Computed values

According to HSEsol, SnZnTi2 (space group P4/mmm, No. 123) has a volume of the conventional unit cell (Z = 1) of 66.24 Å³ and a volume per atom of 16.56 Å³. At the r2SCAN+U level, VCoBiO5 (space group P-1, No. 2) shows a volume of the conventional unit cell of 218.2 Å³ and a number of formula units Z of 2. At the MACE-MPA-0 (machine-learned potential) level, Ni3PtCo3Fe (space group Pmm2, No. 25) shows a volume of the conventional unit cell of 94.74 Å³ and a number of atoms in the cell of 8. According to HSE06, VScO4 (space group Cmcm, No. 63) has a volume of the conventional unit cell (24 atoms) of 313.5 Å³. According to r2SCAN, cubic TaNaO3 (space group Pm-3m, No. 221) has a volume of the conventional unit cell of 61.57 Å³, a number of atoms in the cell of 5 and a volume per atom of 12.31 Å³. At the PBEsol level, CdBaBO3F (space group P-6, No. 174) shows a volume of the conventional unit cell (7 atoms) of 103.0 Å³. According to r2SCAN, KTaP2O8 (space group R-3, No. 148) has a volume of the conventional unit cell (hexagonal axes, Z = 3) of 531.7 Å³ and a volume per atom of 14.77 Å³. According to rev-vdW-DF2, Pt2MoS6 (space group C2/m, No. 12) has a volume of the conventional unit cell of 335.1 Å³ and a number of formula units Z of 2.